DFT results

According to r2SCAN+rVV10, K3CeAc2S6 (C2/m) has an electron effective mass in a direction tilted 2 degrees from the a axis of 10 m₀, an electron effective mass me* along the b direction of 11 m₀ and an effective electron mass at 2° to the ab-plane normal of 22 m₀.

According to r2SCAN+U shifted to the HSE06 gap, Sr2ScMoO6 (C2/m) has a long-wavelength limit of the optical refractive index n∞ of 2.22, a high-frequency dielectric constant of 4.92, a refractive index at 589 nm of 2.31, a long-wavelength birefringence of 0.063, a birefringence at 589 nm of 0.065 and an energy at which direct absorption first reaches 1 per micrometre of 2.83 eV.

According to DFT (r2SCAN), Sr3Ge2N2 (P21/m) has a ΔHf of -0.81 eV/atom.

At the DFT (r2SCAN) level, Sr2LaMg2In2 (R-3m) shows an interband part of Im ε(ω) at a photon energy of 3 eV of 6.8 and an interband part of Im ε(ω) at a photon energy of 5 eV of 4.3.

At the hybrid DFT (HSE06) level, Li2ScInS4 (P2/m) shows a theoretical Eg of 2.28 eV.

According to r2SCAN+rVV10, Cs2Pd3S4 (Fmmm) (at 300 K) has a third-order anharmonic force in classically sampled thermal configurations as a percent of the harmonic force of 20, a % of heat-carrying phonon scattering from 4ph processes of 13 and a percentage of κ_lat carried by phonon coherences of 2.

At the r2SCAN+rVV10 with HSE06 band edges level, cuprite Cu2O (110) deposited on cubic BAs (110) shows a valence band discontinuity ΔEv (positive if higher in Cu2O) of -0.36 eV and a conduction band discontinuity ΔEc (positive if higher in Cu2O) of -0.16 eV.

According to r2SCAN+rVV10, Ca2MgBi2 (Cmc21) has a magnesium electric field gradient (Vzz) of 0.91 ×10²¹ V/m², a Mg-site field-gradient asymmetry parameter of 0.66, an absolute value of eQV_zz/h at the magnesium nucleus of 4.37 MHz and a highest NQR transition frequency for Mg of 1.22 MHz.

According to r2SCAN+rVV10 shifted to the HSE06 gap, VS2Br2 (C2/m) has a RI at 589 nm (32° from the c axis) of 2.47, a refractive index at 589 nm for light polarized along b of 2.67 and a RI at 589 nm (vibration direction 11° from a) of 2.76.

At the r2SCAN+rVV10 level, Cs2AgPuCl6 (Fm-3m) shows a distance to the convex hull of 1 meV per atom, a cohesive energy (E_coh) of 3.75 eV/atom, a theoretical density of 4.43 g/cm³ and an energy of formation including the spin-orbit interaction of -2.107 eV/atom.

At the r2SCAN+rVV10 level, the TiTe2–WSSe monolayer (Se side down) interface shows an unrelaxed interfacial cleavage energy of 0.276 J m-2, an interface distance d of 3.65 Å, a work function Φ of the contact of 5.03 eV and a vacuum level with the sheet relative to that without it of 0.595 eV.

At the HSE06 with spin–orbit coupling level, CuGa2AsS2 (I-4m2) shows a thermopower of the undoped material at 600 K assuming DOS-proportional scattering of -951 uV/K and a thermopower of the undoped material at 900 K assuming DOS-proportional scattering of -634 uV/K.

According to DFT (r2SCAN), ScV6Sn4 (R-3m) has a Sc 3d partial density of states at the Fermi level per eV per Sc atom of 0.29, a V 3d partial density of states at the Fermi level per eV per V atom of 0.66, a Sn 5s partial density of states at the Fermi level per eV per Sn atom of 0.008 and a Sn 5p partial density of states at the Fermi level per eV per Sn atom of 0.10.

At the DFT (PBEsol) level, Ta2IrO6 (P-3m1) (remark: without LO-TO splitting) shows a highest Γ-point phonon frequency of 688 cm⁻¹.

At the DFT (r2SCAN) level, VFe4Ir (C2/m) shows a V 3d partial density of states at the Fermi level per eV per V atom of 0.65, a Fe 3d partial density of states at the Fermi level per eV per Fe atom of 0.45 and an Ir 5d partial density of states at the Fermi level per eV per Ir atom of 0.38.

At the r2SCAN+U level, Sr2FeSnO6 (Fm-3m) shows an O 2p electron count per atom (filled states) of 5.2 and an O 2p-band center vs. EF (occupied states) of -2.47 eV.

At the PET-OMAD-S (machine-learned potential) level, Ti4SiC2S(11-20) (P-6m2) (6.2 Å film) shows a γ_surf of 2.48 J m-2.

According to r2SCAN+U, Mn6Fe17O32 (P-1) has a magnetic moment of 0.98 Bohr magnetons per atom.

According to DFT (r2SCAN), Rb2SrBeH6 (P3) has a theoretical density of 2.65 g/cm³, an energy relative to competing phases of 81 meV per atom and a cohesive energy (E_coh) of 2.49 eV/atom.

At the DFT (r2SCAN) level, Ti3Mn4P4 (Immm) shows a log-log slope of magnetic moment versus volume of 2.55 and an incompressibility K of 126 GPa.

According to r2SCAN+rVV10, Ta7TlTe2 (P4/mmm) has a magnetic moment of 0.00 Bohr magnetons per atom.

According to DFT (r2SCAN), VPtGe (P21/m) (remark: metallic, and in good metals electrons carry most of the heat) has a Pugh ratio (K/G) of 2.39, a vl of 4.70 km s⁻¹, a shear wave velocity of 2.43 km s⁻¹, a mean sound velocity vm of 2.72 km s⁻¹, a Debye temperature θD of 331 K and a κph,min of 0.88 W m-1 K-1.

At the r2SCAN+rVV10 level, Ni(111) on ZnF2(110) (rutile structure) (remark: this method failed a lab check: a work of adhesion's change between two substrates) shows a work of separation W_sep of 0.830 J m-2, an effective work of adhesion min(W_sep, 2γ_metal) of 0.828 J m-2 and an equilibrium contact angle of 132 degrees.

At the r2SCAN+rVV10 level, Cs2LiGdCl6 (Fm-3m) shows a NV (300 K) of 5.7e+20 cm⁻³, a ΔE to next VB (same spin) of 0.00 eV and an absolute energy difference between the majority- and minority-spin VBMs of 0.00 eV.

According to PET-OMat-S (machine-learned potential), Y3Pd2Ga (P4/mmm) has a lowest ω_opt(Γ) (< 0 if imaginary) of 61.39 cm⁻¹.

At the DFT (r2SCAN) level, W2CoIr9 (P4/mmm) shows a volume per atom of 14.2 Å³ per atom.

At the r2SCAN+rVV10 level, C15H20O4 (P21) shows a C 2p electron count per atom (filled states) of 2.8, a band center ε_2p − E_VBM of occupied C states of -4.36 eV, a H 1s electron count per atom (filled states) of 0.7, a band center ε_1s − E_VBM of occupied H states of -4.61 eV, an O 2p electron count per atom (filled states) of 4.6 and a band center ε_2p − E_VBM of occupied O states of -3.44 eV.

According to DFT (r2SCAN), C substituting for O paired with an O monovacancy (C_O–V_O) in cubic indium sesquioxide (remark: the host may rearrange around C_O–v_O(+4)) has a metastable (5+/4+) level relative to the valence band maximum of 0.61 eV and a metastable (4+/3+) level relative to the valence band maximum of 1.57 eV.

According to DFT (r2SCAN), Mn2Fe3NiGe2 (P-4m2) has a theoretical Eg of 0.00 eV.

At the DFT (r2SCAN) level, Ba2EuReO6 (I4/m) shows a ρλ product along the least favorable axis of 46.9 ×10⁻¹⁶ Ω m² and a transport spin polarization of 100 %.

According to r2SCAN+rVV10, Cs2TlSbBr6 (P21/c) has a volume per atom of 39.0 Å³ per atom.

According to r2SCAN+rVV10, Fr2KAt3 (P-3m1) has a theoretical Eg of 3.31 eV.